r2SCAN+rVV10 run on FeCo3Al2 [P4/mmm, #123] finished: cell volume = 67.98 Å³, number of atoms in the cell = 6
r2SCAN run on Cu2ZnSnS4 [Pmc21] finished: unit cell volume = 318.8 Å³, number of atoms in the cell = 16
r2SCAN run on Y10Mg3Ni [P63/mmc, #194] finished: volume of the conventional unit cell (28 atoms) = 823.5 Å³
SevenNet-0 (machine-learned potential) run on SnSiO4 [Pmn21, #31] finished: unit cell volume = 122.7 Å³, number of formula units Z = 2
r2SCAN run on Mg17AgZn11 [Cm] finished: cell volume = 1058 Å³, number of formula units Z = 2
PBE run on MgZnSnSe4 [C2/m, #12] finished: cell volume V (Z = 4) = 704.9 Å³
PET-MAD-S 1.6 (machine-learned potential) run on WSiC2 [P63mc, #186] finished: cell volume V = 91.39 Å³, number of atoms in the cell = 8
HSE06 run on In2AlGa5Sb2As6 [Fmm2, #42] finished: unit cell volume = 1648 Å³, number of formula units Z = 4
r2SCAN run on lanthanum monoiodide (LaI) [P-6m2, #187] finished: cell volume V = 68.72 Å³, number of atoms in the cell = 2, volume per atom = 34.36 Å³
r2SCAN run on Nb3RuIr2 [Cmmm] finished: unit-cell volume = 190.1 Å³, number of atoms in the cell = 12
SevenNet-0 (machine-learned potential) run on Bi2FeRuO6 [R3] finished: volume of the unit cell (hexagonal axes, 30 atoms) = 394.8 Å³
LDA run on half-Heusler TaCoSn finished: volume of the unit cell (Z = 4) = 198.9 Å³